crystal & system & method & remark & result & lab value \\
\hline
I$\bar{4}$ Zr$_3$Te(110)/F$\bar{4}$3m BP(110) interface & - & r²SCAN+rVV10 with HSE06 band edges & this method failed a lab check: a barrier's change between two metals on one substrate & Schottky barrier to the conduction band 0.897 eV; Schottky barrier to the valence band 1.05 eV & - \\
Hf(0001) on YF3(111) (β-YF3 structure) & - & r²SCAN+rVV10 with HSE06 band edges & - & Schottky barrier to the conduction band 2.87 eV & - \\
monolayer PdSe2 on IrO2(110) & - & r²SCAN+rVV10 with HSE06 band edges & this method failed a lab check: a barrier's change between two contacts, against spectra & Schottky barrier to the conduction band 1.29 eV; Schottky barrier to the valence band 0.954 eV & - \\
TiAl(101) on YPO$_4$(100) & - & r²SCAN+rVV10 with HSE06 band edges & - & Schottky barrier to the conduction band 3.02 eV & - \\
Fm$\bar{3}$m Al(100)/P4/nmm NdOCl(001) interface & - & r²SCAN+rVV10 with HSE06 band edges & this method failed a lab check: a barrier's change between two metals on one substrate; 4f levels left out & Schottky barrier to the conduction band 1.98 eV; Schottky barrier to the valence band 3.96 eV & - \\
Gd$_3$Si$_5$ on BeTe(001) & - & r²SCAN with HSE06 band edges & this method failed a lab check: a barrier's change between two contacts on one III–V crystal; this method failed a lab check: a barrier's change between two nitrides or other such compounds on Si or Ge; 4f levels left out & Schottky barrier to the conduction band 2.12 eV; Schottky barrier to the valence band 0.283 eV & - \\
Ag(111) on corundum-type Al$_2$O$_3$(01$\bar{1}$2) & - & r²SCAN+rVV10 with HSE06 band edges & - & Schottky barrier to the conduction band 4.15 eV & Ag on Al2O3: Schottky barrier for electrons = 2.71 eV (film, 77 K, 2.5 nm thermally grown AlOx tunnel barrier, Fowler-Nordheim tunnelling onset) \\
a-Sm$_{0.7}$Zn$_{0.3}$O$_{1.35}$ on top of 4H-SiC & - & r²SCAN with hybrid band edges & a learned potential made the glass; this method failed a lab check: barrier for electrons; 4f levels left out & conduction band offset (barrier for electrons) -0.752 eV & - \\
Fm$\bar{3}$m NiSi$_2$(111)/Fd$\bar{3}$m C(100) interface, fit 4 & - & r²SCAN+rVV10 with HSE06 band edges & this method failed a lab check: a barrier's change between two metals on one substrate & Schottky barrier to the conduction band 4.27 eV; Schottky barrier to the valence band 1.03 eV & - \\
RuSb on Si(111) & - & r²SCAN with HSE06 band edges & this method failed its lab check & Schottky barrier to the conduction band 0.33 eV; Schottky barrier to the valence band 0.78 eV & - \\
Zr on AlAs(001) & - & r²SCAN with HSE06 band edges & this method failed a lab check: a barrier's change between two contacts on one III–V crystal; this method failed a lab check: a barrier's change between two nitrides or other such compounds on Si or Ge & Schottky barrier to the conduction band 0.37 eV; Schottky barrier to the valence band 1.62 eV & - \\
P$\bar{3}$m1 Ta$_2$C(0001)/P2$_1$/c La$_2$SiO$_5$(010) interface & - & r²SCAN+rVV10 with HSE06 band edges & this method failed a lab check: a barrier's change between two metals on one substrate & Schottky barrier to the conduction band 2.03 eV; Schottky barrier to the valence band 4.22 eV & - \\
Ni(111) on Sr-terminated SrHfO$_3$(010) & - & r²SCAN+rVV10 with HSE06 band edges & - & Schottky barrier to the conduction band 2.61 eV & - \\
ML HfSe$_2$ on an In(001) electrode & - & r²SCAN+rVV10 with HSE06 band edges & this method failed a lab check: a barrier's change between two contacts, against spectra & Schottky barrier to the conduction band 0.214 eV; Schottky barrier to the valence band 0.922 eV & - \\
a-Ta$_2$O$_5$ on top of ML WS$_2$ & - & r²SCAN with hybrid band edges & a learned potential made the glass; this method failed its lab check & conduction band offset (barrier for electrons) 0.721 eV; valence band offset (barrier for holes) 2.868 eV & - \\
RhSn on InP(001) & - & r²SCAN with HSE06 band edges & this method failed its lab check & Schottky barrier to the conduction band 0.33 eV; Schottky barrier to the valence band 1.01 eV & - \\
I4$_1$/amd Mo$_2$N(001)/Pm$\bar{3}$m BaZrO$_3$(100) interface & - & r²SCAN+rVV10 with HSE06 band edges & this method failed a lab check: a barrier's change between two metals on one substrate & Schottky barrier to the conduction band 0.996 eV; Schottky barrier to the valence band 3.68 eV & - \\
LaSi on AlGaN$_2$(10$\bar{1}$0) & - & r²SCAN with HSE06 band edges & this method failed its lab check & Schottky barrier to the conduction band 1.88 eV; Schottky barrier to the valence band 2.30 eV & - \\
Au$_2$Ga on Si(110) & - & r²SCAN with HSE06 band edges & this method failed its lab check & Schottky barrier to the conduction band 0.76 eV; Schottky barrier to the valence band 0.36 eV & - \\
NbN on AlN(10$\bar{1}$0) & - & r²SCAN with HSE06 band edges & this method failed its lab check & Schottky barrier to the conduction band 2.75 eV; Schottky barrier to the valence band 2.86 eV & - \\
YIr2 on AlN(000-1) & - & r²SCAN with HSE06 band edges & this method failed its lab check & Schottky barrier to the conduction band 1.99 eV; Schottky barrier to the valence band 3.61 eV & - \\
S-for-N substitution at the Pt/GaN interface, Pt(311) on GaN(10$\bar{1}$0) & incorporated dose: 2.02x10^14 at/cm2 & r2SCAN & a lone dopant may differ; an idealized interface; this method failed its lab check on Si and Ge & n-type Schottky barrier Φ$_{Bn}$ 0.92 eV; Schottky barrier height for holes 1.44 eV & - \\
Fd$\bar{3}$m PrPt$_2$(110)/I$\bar{4}$2d AgAlTe$_2$(101) interface & - & r²SCAN+rVV10 with HSE06 band edges & this method failed a lab check: a barrier's change between two metals on one substrate; 4f levels left out & Schottky barrier to the conduction band 0.801 eV; Schottky barrier to the valence band 1.16 eV & - \\
amorphous AlScO3 on GaN & - & r²SCAN with hybrid band edges & a learned potential made the glass; this method failed a lab check: barrier for electrons & conduction band offset (barrier for electrons) 2.129 eV & - \\
Fd-3m YIr2(110) on I-42d ZnSnSb2(110) & - & r²SCAN+rVV10 with HSE06 band edges & this method failed a lab check: a barrier's change between two metals on one substrate & Schottky barrier to the conduction band 0.18 eV; Schottky barrier to the valence band 0.18 eV & - \\
YB$_2$ on InAlP$_2$(001) & - & r²SCAN with HSE06 band edges & this method failed its lab check & Schottky barrier to the conduction band 1.19 eV; Schottky barrier to the valence band 1.04 eV & - \\
P6$_3$/mmc Ru(0001)/Immm Sr$_2$PdO$_3$(001) interface & - & r²SCAN+rVV10 with HSE06 band edges & this method failed a lab check: a barrier's change between two metals on one substrate & Schottky barrier to the conduction band 0.63 eV; Schottky barrier to the valence band 1.40 eV & - \\
P$\bar{3}$m1 TiTe$_2$(0001)/R3m RbIO$_3$(11$\bar{2}$0) interface & - & r²SCAN+rVV10 with HSE06 band edges & this method failed a lab check: a barrier's change between two metals on one substrate & Schottky barrier to the conduction band 1.78 eV; Schottky barrier to the valence band 1.80 eV & - \\